| compound | space group | system | theory | result | experiment |
|---|---|---|---|---|---|
| Ni1 O4 W1 | P2/c, No. 13 | - | r2SCAN+U | calculated EP at the smallest direct gap 0.17 eV; calculated absorption onset offset E_onset − Eg 0.19 eV; birefringence (λ = 589 nm) 0.167; refractive index at 589 nm 2.52 | - |
| B6 F40 Mg3 Si4 | P-3, No. 147 | gap: G0W0, wavelength: 150, thickness: 500 | DFT-r2SCAN | calculated EP at the smallest direct gap 0.01 eV | - |
| α-Fe2O3 | R-3c, No. 167 | - | r2SCAN+U | calculated EP at the smallest direct gap 0.05 eV; calculated absorption onset offset E_onset − Eg 0.04 eV; birefringence (λ = 589 nm) 0.255; refractive index at 589 nm 2.87 | size of the birefringence = 0.28 (hematite, at 589 nm, uniaxial negative), refractive index = 3 (haematite, at 589 nm, mean value) |
| 3R-MoS2 | R3m, No. 160 | - | DFT-r2SCAN | calculated EP at the smallest direct gap 2.74 eV | - |
| B2 K1 Li11 O16 P6 | Imm2, No. 44 | - | DFT-r2SCAN | calculated EP at the smallest direct gap 0.01 eV | - |